First-principles data

K2ScInO4 (space group P-3m1), (1,1) superlattice
functional: SevenNet-0 (machine-learned potential)
Voigt–Reuss–Hill shear modulus: 47.10 GPa
Hill Young's modulus E_H: 120.6 GPa
maximum phonon frequency at Γ (simulation cell): 538.4 cm⁻¹
polycrystalline Poisson's ratio ν (Hill average): 0.280
isotropic aggregate V_P: 5.986 km/s
shear sound speed (polycrystalline): 3.309 km/s

TiWAl (space group Cmcm)
functional: PET-OMat-S (machine-learned potential)
Voigt–Reuss–Hill shear modulus: 60.53 GPa
Hill Young's modulus E_H: 161.7 GPa
polycrystalline Poisson's ratio ν (Hill average): 0.336
isotropic aggregate V_P: 5.200 km/s
shear sound speed (polycrystalline): 2.586 km/s
Debye temperature Θ_D from the average sound velocity: 344.2 K

Ti3C2N (space group Immm)
functional: SevenNet-0 (machine-learned potential)
Voigt–Reuss–Hill shear modulus: 154.5 GPa
Hill Young's modulus E_H: 391.0 GPa
polycrystalline Poisson's ratio ν (Hill average): 0.265
isotropic aggregate V_P: 9.786 km/s
shear sound speed (polycrystalline): 5.532 km/s
Debye temperature Θ_D from the average sound velocity: 851.5 K

Ba2SnPbO6 (space group Fm-3m)
functional: LDA
Voigt–Reuss–Hill shear modulus: 90.14 GPa
Hill Young's modulus E_H: 221.8 GPa
maximum phonon frequency at Γ (simulation cell): 733.3 cm⁻¹
polycrystalline Poisson's ratio ν (Hill average): 0.230
isotropic aggregate V_P: 5.714 km/s
shear sound speed (polycrystalline): 3.382 km/s

KBa2TaO5 (space group Immm)
functional: MACE-MPA-0 (machine-learned potential)
Voigt–Reuss–Hill shear modulus: 27.42 GPa
Hill Young's modulus E_H: 73.25 GPa
polycrystalline Poisson's ratio ν (Hill average): 0.336
isotropic aggregate V_P: 4.390 km/s
shear sound speed (polycrystalline): 2.183 km/s
Debye temperature Θ_D from the average sound velocity: 276.1 K

VNO5 (space group P4/nmm)
functional: PET-OMat-S+D3(BJ) (machine-learned potential)
Voigt–Reuss–Hill shear modulus: 37.61 GPa
Hill Young's modulus E_H: 97.22 GPa
elastic stiffness constant C11: 255.3 GPa
elastic stiffness constant C12: 147.6 GPa
elastic stiffness constant C13: 24.65 GPa
elastic stiffness constant C33: 53.85 GPa

RbCaSbI6 (space group P312)
functional: SG4
Voigt–Reuss–Hill shear modulus: 2.78 GPa
Hill Young's modulus E_H: 7.40 GPa
elastic stiffness constant C11: 15.47 GPa
elastic stiffness constant C12: 8.31 GPa
elastic stiffness constant C13: 5.47 GPa

RuRhZnSn (space group F-43m)
functional: HSE06
remark: doubtful: differences from other cells or methods may come from unequal k-meshes, smearings or other settings
Voigt–Reuss–Hill shear modulus: 101.5 GPa
Hill Young's modulus E_H: 260.8 GPa
elastic stiffness constant C11: 319.5 GPa
elastic stiffness constant C12: 143.6 GPa
elastic stiffness constant C44: 111.7 GPa